{"formula": "VTe4O12", "sg": "P1, triclinic", "xc": "DFT (r2SCAN)", "unit-cell volume (Z = 1) [Å³]": 230.2}
{"formula": "NiVSi", "sg": "F-43m, cubic", "xc": "DFT-PBEsol", "unit cell volume (Z = 4) [Å³]": 159.3}
{"formula": "TiTa2Mo3", "sg": "P4/mmm", "xc": "DFT-PBEsol", "unit cell volume (6 atoms) [Å³]": 96.04, "volume per atom [Å³]": 16.01}
{"formula": "CuMn4Sc5", "sg": "P4/mmm, tetragonal", "xc": "SevenNet-0 (machine-learned potential)", "conventional cell volume (Z = 1) [Å³]": 164.3}
{"formula": "Al2CS", "sg": "P-3m1", "xc": "r2SCAN+rVV10", "volume of the unit cell [Å³]": 123.1, "number of formula units Z": 2, "volume per atom [Å³]": 15.39}
{"formula": "InAlN2", "sg": "R-3m", "xc": "optB88-vdW", "unit-cell volume (hexagonal axes) [Å³]": 131.5, "number of formula units Z": 3, "volume per atom [Å³]": 10.96}
{"formula": "Bi3Sn2Ag", "sg": "P3m1, trigonal", "xc": "r2SCAN+rVV10", "unit cell volume (Z = 12) [Å³]": 2313, "volume per atom [Å³]": 32.13}
{"formula": "MgScGaSnN4", "sg": "Pm", "xc": "DFT-PBEsol", "unit cell volume [Å³]": 106.6, "number of atoms in the cell": 8}
{"formula": "SnCdCu2SeTe3", "sg": "Cm, monoclinic", "xc": "DFT (r2SCAN)", "unit cell volume [Å³]": 460.0, "number of atoms in the cell": 16, "volume per atom [Å³]": 28.75}
{"formula": "Ti2SnC MAX phase", "sg": "P63/mmc", "xc": "MS2", "cell volume [Å³]": 118.9, "number of atoms in the cell": 8}
{"formula": "ordered Cd0.6Zn0.4Te", "sg": "I-4m2, tetragonal", "xc": "DFT-PBEsol", "cell volume V (20 atoms) [Å³]": 632.1, "volume per atom [Å³]": 31.60}
{"formula": "SrCu2InS4", "sg": "I-42m", "xc": "DFT (r2SCAN)", "cell volume [Å³]": 334.7, "number of formula units Z": 2}
{"formula": "luzonite (Cu3AsS4)", "xc": "r2SCAN+rVV10", "volume of the conventional unit cell [Å³]": 286.3, "number of formula units Z": 2, "volume per atom [Å³]": 17.90}
{"formula": "RbAs", "sg": "P212121, orthorhombic", "xc": "r2SCAN+rVV10", "volume of the conventional unit cell (16 atoms) [Å³]": 540.6, "volume per atom [Å³]": 33.79}
{"formula": "PbPt2Si2", "sg": "P63/mmc, hexagonal", "xc": "DFT-PBEsol", "unit cell volume (Z = 2) [Å³]": 183.5, "volume per atom [Å³]": 18.35}
{"formula": "CsCl-type TmAu", "sg": "Pm-3m", "xc": "vdW-DF-cx", "unit cell volume (Z = 1) [Å³]": 42.90}
{"formula": "TiInO3", "sg": "P-31m, trigonal", "xc": "hybrid DFT (HSE06)", "conventional cell volume [Å³]": 154.9, "number of formula units Z": 2}
{"formula": "Bi2HgMgBa", "sg": "P3m1, trigonal", "xc": "r2SCAN+rVV10", "conventional cell volume (5 atoms) [Å³]": 169.4}
{"formula": "AlCoNi", "sg": "F-43m, cubic", "xc": "MACE-MPA-0 (machine-learned potential)", "unit cell volume [Å³]": 166.6, "number of atoms in the cell": 12}
{"formula": "Al6Zn6Y2Gd", "sg": "Fmmm, orthorhombic", "xc": "MACE-MPA-0 (machine-learned potential)", "unit cell volume [Å³]": 1123, "number of formula units Z": 4}
{"formula": "MAX-phase Nb2CGa", "xc": "DFT-PBEsol", "unit-cell volume (Z = 2) [Å³]": 113.4}
{"formula": "MgAgGaTe3", "sg": "Cm", "xc": "DFT (LDA)", "conventional cell volume [Å³]": 368.0, "number of atoms in the cell": 12}
{"formula": "PbZn3TeS3", "sg": "Pm", "xc": "r2SCAN+SOC", "volume of the conventional unit cell [Å³]": 194.4, "number of formula units Z": 1, "volume per atom [Å³]": 24.30}
{"formula": "CaMg2Hg3O6", "sg": "C2/m", "xc": "hybrid DFT (HSE06)", "volume of the conventional unit cell (Z = 2) [Å³]": 351.7}